DFT results

* CdGeAs2 (P-4m2): DFT (LDA) conventional cell volume 97.51 Å³, number of formula units Z 1
* Be7PbGe8P16 (P-4, tetragonal): r²SCANh unit cell volume 582.7 Å³, number of formula units Z 1, volume per atom 18.21 Å³
* Ag2VF6 (P-3m1, trigonal): PBE+D3(BJ) unit cell volume (Z = 1) 172.0 Å³, volume per atom 19.11 Å³
* Sr12MgGa6 (Im-3, cubic): DFT-r2SCAN conventional cell volume (38 atoms) 1487 Å³, volume per atom 39.14 Å³
* TaNb2Ga (Cmmm): DFT-r2SCAN volume of the conventional unit cell (Z = 2) 138.8 Å³
* Fe4Ni4C (I4/mmm, tetragonal): DFT-r2SCAN volume of the unit cell (Z = 2) 193.1 Å³, volume per atom 10.73 Å³
* GeO (P4/nmm, tetragonal): rev-vdW-DF2 volume of the unit cell 57.02 Å³, number of atoms in the cell 4
* Mn2B2Si (Cmmm, orthorhombic): DFT-PBEsol volume of the unit cell 83.39 Å³, number of formula units Z 2, volume per atom 8.339 Å³